[r2SCAN] BaZrN2(0 0 1) surface (space group No. 129), top layer Ba, then N, from the bulk band edges: surface electron affinity = 0.73 eV
[r2SCAN] Hf2ZrN4(1 3 0) surface (space group No. 63), top layer N, then Zr, from the bulk band edges: surface electron affinity = 3.84 eV
[revTPSS] Sb4SSeTe4, 2D sheet, uniaxially strained by +2% along a shortest lattice vector (remark: doubtful): electron affinity = 4.25 eV
[r²SCAN+SOC] InBr2(0 0 1) surface (space group No. 52), 10.3-Å-thick slab: surface electron affinity = 3.67 eV
[LAK] Ca2PF(0 1 0) surface (space group No. 59), 4.2-Å-thick slab: surface electron affinity = 2.09 eV
[HSE06] Cs2PdH4(1 0 1) surface (space group No. 136), top layer Cs, then 2 H, from the bulk band edges: surface electron affinity = 0.52 eV
[HSE06] HfTiS4(1 0 0) surface (space group No. 4), 11.6-Å-thick slab: surface electron affinity = 5.29 eV
[r2SCAN] high-pressure clinoenstatite (MgSiO3), (1 1 0) slab, top layer O, then Mg, from the bulk band edges: surface electron affinity = 2.16 eV